{"formula": "FeCo6", "sg": "R-3m", "xc": "DFT (r2SCAN)", "ρλ along the worst axis [×10⁻¹⁶ Ω m²]": 6.75, "transport spin polarization [%]": 55}
{"formula": "Lu in contact with CdS(000-1)", "xc": "r2SCAN with HSE06 band edges", "remark": "this method failed a lab check: a barrier's change between two contacts on one III–V crystal; this method failed a lab check: a barrier's change between two nitrides or other such compounds on Si or Ge", "n-SBH [eV]": -0.817, "p-SBH [eV]": 2.98}